DFT results

MoO3 [Pc]
functional: DFT-HSE06
optical permittivity ε_opt: 5.04
optical index n: 2.24
double refraction: 0.526
sub-bandgap reflectance: 0.147
electronic part of the polarisability (αel): 6.93 Å³ per formula unit
observed: MoO3 (Pnma): electronic permittivity = 5.31, refractive index = 2.3

Ba3Sc2S6 [I4/mmm]
functional: r²SCAN and r²SCAN+rVV10
optical permittivity ε_opt: 5.28
ε_ion: 10.5
optical index n: 2.30
double refraction: 0.155
sub-bandgap reflectance: 0.155
electronic part of the polarisability (αel): 42.3 Å³ per formula unit

KPrGeSe4 [P21, monoclinic]
functional: DFT-HSE06
optical permittivity ε_opt: 5.22
optical index n: 2.28
double refraction: 0.316
sub-bandgap reflectance: 0.153
electronic part of the polarisability (αel): 28.5 Å³ per formula unit

WO(P2O7) [C2/m, monoclinic]
functional: DFT-HSE06
optical permittivity ε_opt: 3.20
optical index n: 1.79
double refraction: 0.152
sub-bandgap reflectance: 0.080
electronic part of the polarisability (αel): 13.5 Å³ per formula unit

CaVO2 [R-3m]
functional: r²SCAN+U and HSE06
optical permittivity ε_opt: 4.45
ε_ion: 5.37
optical index n: 2.11
double refraction: 0.054
sub-bandgap reflectance: 0.127
electronic part of the polarisability (αel): 5.92 Å³ per formula unit

Ba2P2TeO9 [P-1]
functional: DFT-HSE06
optical permittivity ε_opt: 3.00
optical index n: 1.73
double refraction: 0.111
sub-bandgap reflectance: 0.072
electronic part of the polarisability (αel): 20.6 Å³ per formula unit

Be3Mn4Ge3O12S [P-43n, cubic]
functional: r²SCAN+U and HSE06
optical permittivity ε_opt: 3.12
ε_ion: 3.71
optical index n: 1.77
double refraction: 0.000
sub-bandgap reflectance: 0.077
electronic part of the polarisability (αel): 29.9 Å³ per formula unit

potassium gallium hydride [Pnma, orthorhombic]
functional: DFT-HSE06
optical permittivity ε_opt: 2.68
optical index n: 1.64
double refraction: 0.009
sub-bandgap reflectance: 0.058
electronic part of the polarisability (αel): 7.61 Å³ per formula unit

BaCu2O2 [I41/amd, tetragonal]
functional: DFT-r2SCAN
optical permittivity ε_opt: 5.54
ε_ion: 9.15
optical index n: 2.35
double refraction: 0.034
sub-bandgap reflectance: 0.163
electronic part of the polarisability (αel): 11.8 Å³ per formula unit